Task: estimate the r2SCAN meta-GGA result for TmMn₆Sn₆ (P6/mmm).
Answer: occupation n_5d per Tm atom 2.3, occupied Tm 5d band center relative to the Fermi level -2.65 eV, occupation n_3d per Mn atom 5.7, occupied Mn 3d band center relative to the Fermi level -2.76 eV, occupation n_5s per Sn atom 1.5 and occupied Sn 5s band center relative to the Fermi level -7.71 eV

Q: What does r2SCAN meta-GGA give for FeNi₆Rh (P6̄m2)?
A: The single-crystal elastic constant C11 is 356 GPa, the single-crystal elastic constant C12 is 158 GPa, the single-crystal elastic constant C13 is 137 GPa, the single-crystal elastic constant C33 is 372 GPa and the single-crystal elastic constant C44 is 60.2 GPa.

Task: estimate the r²SCAN+U result for FeVF6 (R-3) (at 600 K).
Answer: a-axis κ_ph within one 100 nm crystallite 3.2 W/(m·K), lattice contribution to the thermal conductivity along b within one grain of size 100 nm 3.2 W/(m·K) and lattice thermal conductivity κ_L of an individual 100 nm crystallite along the c axis 4.2 W/(m·K)

Q: What does r2SCAN meta-GGA give for LiMgAlF₆ (P321)?
A: The electron eff. mass (ab plane) is 0.58 m0 and the m_e* along c is 0.59 m0.

Task: estimate the r2SCAN meta-GGA result for Be4TeO7 (F-43m).
Answer: root-mean-square displacement of Be along one axis at 0 K 0.056 Å, root-mean-square displacement of Te along one axis at 0 K 0.026 Å and root-mean-square displacement of O along one axis at 0 K 0.050 Å

Task: estimate the HSE06+SOC result for positive charge carriers (holes) in Cu₂ZnTiS₄ (I4̄2m).
Answer: Seebeck coefficient α for a doping density of 1e+18/cm³ at 300 K 641 μV/K, Seebeck coefficient α for a doping density of 1e+19/cm³ at 300 K 443 μV/K, Seebeck coefficient α for a doping density of 1e+20/cm³ at 300 K 250 μV/K and Seebeck coefficient α for a doping density of 1e+21/cm³ at 300 K 101 μV/K

Task: estimate the r²SCAN+rVV10 result for a film of F4̄3m GaSb(110) on Pn3̄m Cu₂O(110).
Answer: minimum distance across the interface d_min 1.98 Å

Task: estimate the r²SCAN+rVV10 result for K₄PaPu₃S₈ (R3̄m).
Answer: local magnetic moment on Pa 1.02 μB and local magnetic moment on Pu 4.92 μB

Task: estimate the r2SCAN meta-GGA result for YPtSi (Pnma).
Answer: V_zz at the Y nucleus 0.67 ×10²¹ V/m², quadrupole asymmetry parameter for yttrium 0.10, V_zz at the Si nucleus 2.62 ×10²¹ V/m² and quadrupole asymmetry parameter for silicon 0.15

Q: What does r2SCAN meta-GGA give for YbCuSb (P6₃/mmc)?
A: The ε″ (interband, 0.5 eV) is 19, the ε″ (interband, 0.75 eV) is 18, the ε″ (interband, 1 eV) is 13, the ε″ (interband, 1.25 eV) is 5.2, the ε″ (interband, 1.5 eV) is 4.1 and the ε″ (interband, 2 eV) is 21.

Task: estimate the r2SCAN meta-GGA result for RaCrTeO₆ (C2).
Answer: m_e* (6° from [101]) 6.7 m0 and m_e* (2° from [101̄]) 46 m0

Task: estimate the vdW-DF-cx result for LaSc2AlO6 (R3).
Answer: formation energy per atom -3.7 eV/atom

Q: What does r2SCAN meta-GGA give for Fe₅Co₄Ge (C2/m)?
A: The DOS(E_F) is 0.30 per eV per atom.

Q: What does r²SCAN and r²SCAN+rVV10 give for Zn₂Sn₂Sb₃P (C2)?
A: The highest polar LO phonon frequency is 328 cm⁻¹.

Task: estimate the r²SCAN+rVV10 result for NaSnN (P6₃mc).
Answer: phonon contribution to the Helmholtz free energy (T = 50 K) 48 meV/atom, phonon contribution to the Helmholtz free energy (T = 100 K) 45 meV/atom, phonon contribution to the Helmholtz free energy (T = 200 K) 32 meV/atom, phonon contribution to the Helmholtz free energy (T = 298 K) 9 meV/atom, phonon contribution to the Helmholtz free energy (T = 600 K) -100 meV/atom and phonon contribution to the Helmholtz free energy (T = 1000 K) -302 meV/atom

Task: estimate the r2SCAN meta-GGA result for VRhAl₅ (P4/mmm).
Answer: magnetization 0.21 T and degree of spin polarisation at the Fermi energy 21 %